Calculations on InPd₁₂Zr₃ [P4/mmm] with DFT-r2SCAN yield an unscreened plasma frequency of 2.61 eV, an RMS Fermi velocity of 5.14 ×10⁵ m/s, a product of resistivity and mean free path of 40.9 ×10⁻¹⁶ Ω m², a ħω_p,min of 2.13 eV, an ω_p,max of 2.82 eV and a resistivity × MFP along the best axis of 34.3 ×10⁻¹⁶ Ω m². Calculations on Cs₂SeI₄ [I4/mmm] (under biaxial strain of +1.5% in the (001) plane) with DFT-PBEsol yield an ε(0) of 7.1.